Simulation summary

| Formula | Space group | System | Method | Remark | Result |
|---|---|---|---|---|---|
| amorphous SiO2 | - | Cr on Si's site, mean over sites | HSE | this method missed its lab check; a learned potential made the glass; HSE06 spreads holes too much in silica; often inside a band | unrelaxed charge transition level from E_VBM, -1 → -2 in the -1 geometry 8.65 eV; vertical transition level (-1 → -2), depth below the conduction band minimum -1.16 eV |
| rhombohedral MnZr6I12 (manganese zirconium iodide) | R-3 | - | r²SCAN+rVV10 | - | manganese electric field gradient (Vzz) 0.11 ×10²¹ V/m²; Mn quadrupolar asymmetry parameter ηQ 0.00; absolute value of the nuclear quadrupole coupling constant of manganese 0.911 MHz; highest Mn NQR frequency 0.273 MHz; zirconium electric field gradient (Vzz) 2.69 ×10²¹ V/m²; Zr quadrupolar asymmetry parameter ηQ 0.45 |
| cubic HgCd3Te4 (mercury cadmium telluride) | P-43m | (100) surface, outermost layer Cd (out of HgCd), subsurface 2 Te, from the bulk band edges | HSE | - | surface ionization potential (IP) 5.4 eV |
| tetragonal YPtSi3 (yttrium platinum silicide) | I4mm | - | r²SCAN | - | shortest Pt–Si distance 2.36 Å; shortest Y–Si distance 3.10 Å |